| formula | space group | method | remark | result |
|---|---|---|---|---|
| lithium copper aluminum sulfide (LiCuAl₂S₄) | #82 | DFT-r2SCAN | - | volume of the conventional unit cell (Z = 2) 302.4 Å³ |
| vanadium chromium carbide (VCrC) | #14 | DFT-r2SCAN | - | unit cell volume 125.4 Å³; number of formula units Z 4 |
| CuAu-ordered InGaSb2 | P-4m2 | PET-OMAD-S (machine-learned potential) | - | unit-cell volume 126.0 Å³; number of formula units Z 1 |
| ZrSn2C3 | Imm2 | PBE0-1/3 | - | volume of the conventional unit cell (12 atoms) 192.1 Å³ |
| Ga₁₁NO₁₅ | #1 | DFT-HSE06 | - | unit cell volume (27 atoms) 279.4 Å³ |
| Er2Mo4Mn3B6 | R-3m | DFT-r2SCAN | - | cell volume V (hexagonal axes) 571.0 Å³; number of formula units Z 3 |
| KNaNi2O4 | C2/m | DFT-HSE06 | - | conventional cell volume 171.7 Å³; number of formula units Z 2 |
| lanthanum iron germanide (LaFe₂Ge) | #194 | DFT-PBEsol | - | volume of the unit cell (8 atoms) 147.1 Å³ |
| As₂Fe₂O₇ | #12 | DFT-r2SCAN | doubtful: it relaxed to a cell whose proportions differ from the given one's by over 8% | cell volume (Z = 2) 266.2 Å³ |
| caesium triborate | #19 | DFT-PBEsol | - | cell volume V (Z = 4) 490.7 Å³; volume per atom 13.63 Å³ |
| intermetallic TaRh₆Al₅ | #65 | DFT-PBEsol | - | volume of the unit cell 328.9 Å³; number of atoms in the cell 24 |
| zinc gold oxide (ZnAu₃O₄) | #166 | r²SCAN+rVV10 | - | volume of the conventional unit cell (hexagonal axes) 843.8 Å³; number of formula units Z 6; volume per atom 17.58 Å³ |
| AsGeTe₂ | #47 | r²SCAN+rVV10 | - | cell volume V 102.4 Å³; number of formula units Z 1 |
| NbO₄Si | #3 | DFT-PBEsol | - | cell volume V 319.6 Å³; number of atoms in the cell 18; volume per atom 17.76 Å³ |
| magnesium palladium silver silicide (Mg₄PdAg₂Si) | #12 | PET-OMAD-S (machine-learned potential) | - | volume of the unit cell (Z = 2) 272.4 Å³; volume per atom 17.02 Å³ |
| intermetallic MgRh₄ZnGa₂ | #123 | DFT-r2SCAN | - | unit cell volume 109.2 Å³; number of atoms in the cell 8; volume per atom 13.65 Å³ |
| scheelite hafnium germanate | - | DFT-PBEsol | - | unit cell volume 246.9 Å³; number of atoms in the cell 24 |
| Ag₁₆Cd₇Ge₈PdS₃₂ | #1 | r²SCANh | - | cell volume V (Z = 1) 1464 Å³ |
| Cu3Au-type Ir₃Ta | - | DFT-PBEsol | - | volume of the conventional unit cell (Z = 1) 58.50 Å³ |
| intermetallic Ba₁₂PtAu₆ | #148 | DFT-r2SCAN | - | volume of the unit cell (hexagonal axes, 57 atoms) 2479 Å³ |
| niobium cobalt phosphide (Nb₄CoP) | #124 | r²SCAN+rVV10 | - | unit-cell volume 186.0 Å³; number of atoms in the cell 12; volume per atom 15.50 Å³ |
| N₅O₃Sc₈ | #166 | DFT-r2SCAN | - | unit-cell volume (hexagonal axes, Z = 3) 537.6 Å³ |
| epsilon-Cu3Sb | Pmmn | DFT-r2SCAN | - | volume of the unit cell (Z = 2) 116.7 Å³ |
| moissanite-6H (carborundum) | - | DFT-PBE | - | unit cell volume (Z = 6) 126.0 Å³; volume per atom 10.50 Å³ |
| magnesium cadmium mercury selenide (MgCdHg₂Se₄) | #156 | SOGGA | - | volume of the unit cell 445.2 Å³; number of formula units Z 2 |
| GeO₈Si₂Zr | #143 | rigid-ion Morse (force field) | - | unit cell volume 243.9 Å³; number of formula units Z 1; volume per atom 20.32 Å³ |
| GeTaSi2C3Sn | Cm | PET-MAD-S 1.6 (machine-learned potential) | - | unit cell volume 245.3 Å³; number of atoms in the cell 16; volume per atom 15.33 Å³ |
| Br₄Cl₃GaSe | #160 | r²SCAN+D4 | - | cell volume V (hexagonal axes, Z = 3) 940.4 Å³; volume per atom 34.83 Å³ |
| titanium vanadium oxide (TiVO₄) | #14 | MACE-MPA-0 (machine-learned potential) | - | volume of the unit cell 126.7 Å³; number of atoms in the cell 12 |
| Cs₃Mo₂O₂₄S₆Ti | #2 | r²SCAN+U | - | volume of the unit cell (Z = 1) 571.3 Å³; volume per atom 15.87 Å³ |
| C₅H₇NO₃ | #43 | r²SCAN+rVV10 | - | unit cell volume (Z = 16) 2268 Å³ |
| Pb3Mg2S3Se2 | R3m | PET-MAD-S 1.6 (machine-learned potential) | - | cell volume (hexagonal axes, 30 atoms) 723.3 Å³ |